CdMgTe₂ in Amm2 | hybrid DFT (HSE06) | volume of the conventional unit cell: 563.8 Å³ | number of atoms in the cell: 16 | volume per atom: 35.24 Å³
Al₄PSb₃ in P4̄m2 | PET-OMat-S+D3(BJ) (machine-learned potential) | volume of the unit cell (8 atoms): 213.0 Å³ | volume per atom: 26.62 Å³
AgCu₂Au₃ in C2/m | PET-MAD-S 1.6 (machine-learned potential) | unit-cell volume: 187.9 Å³ | number of formula units Z: 2
PbS in Ima2 | DFT (PBE) | unit cell volume (Z = 16): 1563 Å³
KInTe2 in I4/mcm | DFT (r2SCAN) | cell volume: 563.4 Å³ | number of atoms in the cell: 16
PdRb₃F₅ in P4/mbm | DFT (r2SCAN) | cell volume: 352.3 Å³ | number of formula units Z: 2
CuAg₃ in Pm3̄m | DFT (PBEsol) | unit cell volume (Z = 1): 61.57 Å³ | volume per atom: 15.39 Å³
AuInTe2 in I-42m | MACE-MPA-0+D3(BJ) (machine-learned potential) | volume of the conventional unit cell (16 atoms): 529.1 Å³
Ni₂PtCo₂ in R3̄m | DFT (PBEsol) | volume of the unit cell (hexagonal axes): 174.8 Å³ | number of formula units Z: 3
In4AlAs2Sb3 in R3m | DFT (PBEsol) | cell volume (hexagonal axes): 942.3 Å³ | number of formula units Z: 3 | volume per atom: 31.41 Å³
Bi₂CuK₅ in R3̄m | DFT (PBEsol) | conventional cell volume (hexagonal axes, 24 atoms): 881.2 Å³ | volume per atom: 36.72 Å³
TiTa4 in R-3m | HISS | volume of the conventional unit cell (hexagonal axes): 268.6 Å³ | number of atoms in the cell: 15 | volume per atom: 17.91 Å³